Calculated properties

When Ca5Li [P-1] is calculated with PET-OMat-S (machine-learned potential), the unit cell volume is 234.0 Å³ and the number of atoms in the cell is 6.
We ran PBEsol on Rh4Co [C2/m] and found that its unit cell volume (10 atoms) is 130.0 Å³ and its volume per atom is 13.00 Å³.
We ran r2SCAN on Na4Zn2Sn3O10 [Cm] and found that its unit cell volume is 472.3 Å³ and its number of atoms in the cell is 38.
We ran r2SCAN on NaLu2AuTe4 [R3m] and found that its unit cell volume (hexagonal axes) is 730.8 Å³, its number of atoms in the cell is 24 and its volume per atom is 30.45 Å³.